Calculated properties

[r2SCAN] CsCl-type AlRu: unit-cell volume = 26.52 Å³, number of formula units Z = 1
[LDA] C3SiSn in R3m: unit-cell volume (hexagonal axes) = 345.2 Å³, number of atoms in the cell = 30, volume per atom = 11.51 Å³